KInSiS4 (space group Cmcm) was studied in r²SCAN+rVV10, where its cell volume equals 747.3 Å³, its number of atoms in the cell equals 28 and its volume per atom equals 26.69 Å³.

rhombohedral InGa5AlAs7 (space group R3m) was studied in DFT-r2SCAN, where its cell volume (hexagonal axes, Z = 3) equals 989.4 Å³.

Within r²SCAN-L, CdHgZn4Se6 (space group P3m1) is found to have a cell volume (12 atoms) of 301.7 Å³ and a volume per atom of 25.15 Å³.

L12 UAl3 was studied in rVV10, where its cell volume (4 atoms) equals 78.76 Å³.

cubic NaCrTe2 (space group Fd-3m) was studied in r²SCAN+rVV10, where its cell volume (64 atoms) equals 1631 Å³ and its volume per atom equals 25.49 Å³.

Within r²SCAN+U, monoclinic Ba2CuCr2F14 (space group C2/c) is found to have a cell volume of 1085 Å³ and a number of atoms in the cell of 76.

Within DFT-r2SCAN, monoclinic Ho3Pt7Ge4 (space group C2/m) is found to have a cell volume (28 atoms) of 492.0 Å³.

Within DFT-PBEsol, rhombohedral MnPdS2 (space group R-3m) is found to have a cell volume (hexagonal axes, 12 atoms) of 182.4 Å³.